Calculated properties

With r²SCAN, we obtain for GdCmZr2O7 (space group Imma) a me* along b of 0.71 mₑ, an electron mass parallel to the c-axis of 0.72 mₑ and an electron mass parallel to the a-axis of 0.74 mₑ.
Calculations on Cs2CrCl5 (space group P4/mmm) with r2SCAN+U+rVV10 yield an electron mass parallel to the c-axis of 0.34 mₑ.
With r2SCAN+rVV10, we obtain for Cu3I2Cl (space group Imm2) an electron mass parallel to the c-axis of 0.21 mₑ, a me* along b of 0.22 mₑ and an electron mass parallel to the a-axis of 0.23 mₑ.
With r2SCAN+rVV10, we obtain for SnPbCa2Te4 (space group P4/mmm) an electron effective mass in the ab plane of 0.13 mₑ and an electron mass parallel to the c-axis of 0.60 mₑ.
With r2SCAN+rVV10, we obtain for CsNa2TlCl6 (space group R3) an electron effective mass in the ab plane of 1.2 mₑ and an electron mass parallel to the c-axis of 3.0 mₑ.
With r²SCAN, we obtain for CrZnMg2N4 (space group I-42m) an electron effective mass in the ab plane of 0.66 mₑ and an electron mass parallel to the c-axis of 4.4 mₑ.
With r²SCAN, we obtain for Cu2NdPrO2S2 (space group P4mm) an electron effective mass in the ab plane of 0.36 mₑ and an electron mass parallel to the c-axis of 0.58 mₑ.
With r²SCAN, we obtain for monoclinic copper difluoride (space group P21/c) an electron mass parallel to the c-axis of 2.4 mₑ, a me* along b of 12 mₑ and an effective mass of electrons normal to the (100) plane of 17 mₑ.